Calculated properties

Calculations on Pt7PdW2Mo2 (space group Pmm2, No. 25) with DFT (LDA) (remark: doubtful: it includes the strain energy of another functional's geometry) yield an energy relative to the composition-weighted average of MoWPt4 and MoWPd4 in their Pmmn forms of -4.908 meV per atom.